Simulation summary

crystal & space group & functional & result \\
\hline
C14H10N2O4PtS4 & P-1 & r2SCAN+rVV10 & hull distance 223 meV per atom; E$_{coh}$ 5.11 eV atom⁻¹; ρ 2.51 g cm⁻³; spin-orbit-corrected formation energy per atom -0.233 eV atom⁻¹ \\
NiCm$_{6}$Si$_{2}$S$_{14}$ & P3, No. 143 & DFT (r2SCAN) & hull distance 0.0 meV per atom; E$_{coh}$ 5.15 eV atom⁻¹; ρ 6.86 g cm⁻³; net magnetisation 0.00 μB per formula unit; spin-orbit-corrected formation energy per atom -1.742 eV atom⁻¹ \\
Cl$_{6}$Na$_{2}$V & P2$_{1}$/c, No. 14 & r2SCAN+U & hull distance 0.0 meV per atom; ρ 2.44 g cm⁻³ \\
Cl$_{8}$K$_{2}$Zn$_{3}$ & C2/m, No. 12 & r2SCAN+rVV10 & hull distance 46 meV per atom; E$_{coh}$ 3.01 eV atom⁻¹; ρ 2.65 g cm⁻³ \\
BaI$_{6}$Zr & C2/m, No. 12 & r2SCAN+rVV10 & hull distance 72 meV per atom; E$_{coh}$ 3.49 eV atom⁻¹; ρ 4.62 g cm⁻³; spin-orbit-corrected formation energy per atom -1.360 eV atom⁻¹ \\
MgMn$_{3}$O$_{12}$Y$_{4}$ & P$\bar{1}$, No. 2 & r2SCAN+U & hull distance 8 meV per atom; ρ 5.50 g cm⁻³ \\
Cs$_{3}$PaSc$_{3}$Se$_{8}$ & R$\bar{3}$m, No. 166 & r2SCAN+rVV10 & hull distance 4 meV per atom; E$_{coh}$ 4.73 eV atom⁻¹; ρ 4.96 g cm⁻³; spin-orbit-corrected formation energy per atom -1.833 eV atom⁻¹ \\
C$_{22}$H$_{24}$O$_{4}$S$_{2}$ & P$\bar{1}$, No. 2 & r2SCAN+rVV10 & hull distance 168 meV per atom; E$_{coh}$ 4.85 eV atom⁻¹; ρ 1.39 g cm⁻³ \\